Calculated properties

When rock-salt ScS [Fm-3m] is calculated with AM05, the conventional cell volume (8 atoms) is 136.4 Å³ and the volume per atom is 17.04 Å³.